Computed values

[DFT-r2SCAN] Ga2TlEr5 in I4/mcm (remark: 4f moments left out): magnetic moment = 0.00 μB/formula unit
[DFT-r2SCAN] LaNiIn2 in Cmcm: magnetic moment = 0.00 μB/formula unit
[BEEF-vdW] Mo5W11 in Pm: magnetic moment = 0.00 μB/formula unit
[r2SCAN+rVV10] Ni11Ge2Se4 in P-4m2 (remark: the magnetic order is undecided): magnetic moment = 0.00 μB/formula unit
[DFT-r2SCAN] Rh3Mn2Mg in P4/mmm (remark: other calculations of this phase find no net moment): magnetic moment = 8.10 μB/formula unit
[r2SCAN+rVV10] Cd2MgSe2S in Cmc21: magnetic moment = 0.00 μB/formula unit
[DFT-r2SCAN] BiHoPb2O6 in R3 (remark: 4f moments left out): magnetic moment = 0.00 μB/formula unit
[DFT-r2SCAN] Na5Li4Ta3S12 in I-42m: magnetic moment = 0.00 μB/formula unit
[DFT-PBEsol] FeThH3 in Cmcm: magnetic moment = 0.00 μB/formula unit
[r2SCAN+rVV10] Mn2Tl15S3 in R-3m: magnetic moment = 0.00 μB/formula unit
[DFT (LDA)] L21 MnCo2Ti: magnetic moment = 4.87 μB/formula unit
[DFT-r2SCAN] Ac2O2(CN2) in Cmce: magnetic moment = 0.00 μB/formula unit